Simulation summary

Within r²SCAN, a Co5Sb5V4(120) slab (space group I-4, No. 82) (outermost layer Co5Sb5V4, subsurface Co5Sb5V4, from the bulk band edges) is found to have a surface EA of 3.92 eV. Within r²SCAN, CrGaRh2 (space group Fm-3m, No. 225) is found to have a per-atom electron population of the occupied Rh(4d) states of 8.4, a DOS-weighted average of E − E_F over occupied Rh 4d states of -3.03 eV, a per-atom electron population of the occupied Cr(3d) states of 4.8, a DOS-weighted average of E − E_F over occupied Cr 3d states of -2.18 eV, a per-atom electron population of the occupied Ga(4s) states of 1.2 and a DOS-weighted average of E − E_F over occupied Ga 4s states of -7.38 eV. Within r2SCAN+rVV10, P63mc MgTe (10-10)/Fm-3m Xe (111) is found to have a separation work of 0.149 J/m^2, a shortest nearest-neighbour distance across the interface of 3.64 Å and an interfacial dipole of 0.529 eV. An Al vacancy in Al2Ca2O9Sn2 (space group Pbcn, No. 60) was studied in HSE06, where its (−2/−3) level relative to the valence band maximum equals 3.14 eV and its (−2/−3) level's depth below the conduction band minimum equals 1.69 eV. a C(111) slab (space group Fd-3m, No. 227) (d_slab = 4.1 Å, hydrogen termination) was studied in HSE06, where its surface EA equals 0.79 eV. CoPt2Ni4 (space group P-1) was studied in r²SCAN, where its net magnetization equals 0.81 μB per atom. In5NiPdSr (space group Imm2, No. 44) was studied in r²SCAN, where its ω_p equals 4.49 eV, its √⟨v_F²⟩ equals 7.75 ×10⁵ m/s, its λ × ρ_0 equals 20.1 ×10⁻¹⁶ Ω m², its plasma frequency along the direction where it is lowest equals 3.98 eV, its maximum Drude plasma frequency equals 5.00 eV and its ρλ product along the best axis equals 16.5 ×10⁻¹⁶ Ω m². Within r²SCAN, KO8P2Ru (space group P-1, No. 2) is found to have a conduction-band density-of-states effective mass of 9.3 m_e, a conduction-band effective DOS at 300 K of 7.2e+20 cm^-3, a separation between the lowest conduction band and the next one of the same spin of 0.17 eV, an effective mass of a hole (m*_h) of 2.5 m_e, a m_dh* of 5.3 m_e and an effective density of states in the valence band at 300 K of 3e+20 cm^-3. AlCo6Mn5 (space group Cmmm, No. 65) was studied in r²SCAN, where its net magnetization equals 1.67 μB per atom. Within BEEF-vdW, Sr2CrNbO6 (space group C2/m) (+2% uniaxial strain along [010]) (remark: not the ground state) is found to have a net magnetization of 0.30 μB per atom. AgSnGe2Se4 (space group Fmm2) was studied in r²SCAN, where its ρ × λ (worst axis) equals 33.4 ×10⁻¹⁶ Ω m². An O-on-F antisite in AuFO (space group R-3, No. 148) was studied in HSE06, where its (+1/0) level relative to the valence band maximum equals 0.26 eV and its (+1/0) level's depth below the conduction band minimum equals 2.96 eV. C13H21NO2S2 (space group P21, No. 4) was studied in r2SCAN with spin–orbit coupling, where its r²SCAN energy gap with spin-orbit interaction equals 4.21 eV. Within r2SCAN+rVV10 shifted to the HSE06 gap, NH4F·NH3 (space group Pca21, No. 29) is found to have a long-wavelength refractive index of 1.41, an optical dielectric constant of 1.99, a refractive index at a wavelength of 589 nm of 1.42, a long-wavelength Δn of 0.018, a birefringence at 589 nm of 0.019 and a V-number of 76. Within r2SCAN+rVV10, CCu2Te3 (space group P-3m1, No. 164) is found to have a heat of formation of 0.01 eV per atom. Na2NbO4Rb (space group I-42m, No. 121) was studied in r²SCAN, where its cell volume per atom equals 16.8 A^3/atom. Within r²SCAN, Sr on top of AlGaAs2 (110) is found to have an interface energy of -1.99 J/m^2. NbS8SnTa2 (space group Pmm2, No. 25) was studied in rVV10, where its heat of formation equals -0.86 eV per atom. Ca2HfO6V (space group C2/m, No. 12) was studied in r2SCAN+U, where its cell volume per atom equals 11.8 A^3/atom. Within r²SCAN, the (001) surface of BaSrNi2O4 (space group I4/mmm) is found to have a surface energy γ of 0.85 J/m^2. Within r²SCAN, Cs2HfNa2S4 (space group C222, No. 21) is found to have a heat of formation of -1.58 eV per atom. CFeMgNi2 (space group P4/mmm, No. 123) was studied in r²SCAN, where its calculated electronic band gap equals 0.00 eV. CoTa2 (space group I4/mcm, No. 140) (partner: MgO(001)) was studied in r²SCAN, where its r²SCAN work of adhesion W_ad with MgO(001) equals 1.46 J/m^2 and its r2SCAN ratio of work of adhesion on MgO(001) to work of cohesion equals 0.24. Co5Rh2 (space group C2/c, No. 15) was studied in r²SCAN, where its ω_p equals 4.81 eV, its √⟨v_F²⟩ equals 3.59 ×10⁵ m/s, its λ × ρ_0 equals 9.86 ×10⁻¹⁶ Ω m², its plasma frequency along the direction where it is lowest equals 4.30 eV, its maximum Drude plasma frequency equals 5.22 eV and its ρλ product along the best axis equals 7.86 ×10⁻¹⁶ Ω m². Within r2SCAN with spin–orbit coupling, C14H13AgF6N5P (space group P-1) is found to have a valence-band spin splitting Δ_v of 0.00 meV, a valence-band linear Rashba/Dresselhaus spin-splitting coefficient of 0.00 eV Å, a spin-splitting energy ΔE (CB) of 0.00 meV and a conduction-band spin-splitting coefficient α of 0.00 eV Å. Within r²SCAN, Ga5La2Pd4 (space group Fmmm, No. 69) is found to have a reflectivity for light of wavelength 450 nm of 45 %, a reflectivity for light of wavelength 550 nm of 52 %, a reflectivity for light of wavelength 633 nm of 54 % and a reflectivity for light of wavelength 650 nm of 54 %. Within r²SCAN, B2CoHf2 (space group P4/mbm, No. 127) is found to have a real part of the dielectric function at 633 nm of 8.5 and an ε_2 at 633 nm of 15. CrNb2Ru (space group P4/mmm, No. 123) was studied in r²SCAN, where its spectral extent of optical hyperbolicity equals 0.00 eV and its average interband dielectric loss factor ε″ over the 800–2500 nm band equals 49. Within rVV10, MoS2Se2V (space group P-6m2, No. 187) is found to have an a of 3.290 Å, a c of 12.51 Å, a crystal density of 5.224 g/cm3 and a mean nearest-neighbour (NN) spacing of 2.479 Å. Within PET-OMat-S (machine-learned potential), Ga4HfZr (space group P6/mmm, No. 191) is found to have a Hill shear modulus of 40.86 GPa, a VRH Young's modulus of 108.6 GPa, an elastic stiffness constant C11 of 178.8 GPa, an elastic stiffness constant C12 of 78.29 GPa, an elastic stiffness constant C13 of 92.09 GPa and an elastic stiffness constant C33 of 104.3 GPa. Ge2Pd7Sn (space group I4/mmm, No. 139) was studied in PBEsol, where its cell volume per atom equals 15.9 A^3/atom. Within r²SCAN, GaGePd6 (space group I-42m, No. 121) is found to have a cell volume per atom of 14.8 A^3/atom.